Calculated properties

formula & space group & functional & remark & magnetic moment [μB per formula unit] \\
\hline
BaFeSn & P-1 & r²SCAN & the magnetic order is undecided & 2.72 \\
NiZr2N2 & I4/mmm & r²SCAN & - & 0.00 \\